Calculated properties

* Mg$_2$Sc$_2$Ni in I4/mmm, #139, +2% isotropic strain within the (001) plane: DFT-PBEsol (remark: without LO-TO splitting) ω$_{max}$(Γ) 275 cm^-1